{"formula": "BaMn₃Se₄", "sg": "Ama2, orthorhombic", "xc": "r²SCAN", "magnetic moment [μB per formula unit]": 0.00}